Calculated properties

With PBEsol+DMFT, we obtain for TaRu4Au (space group #216) an electronic heat capacity coefficient γ of 26.358 mJ/(mol K²).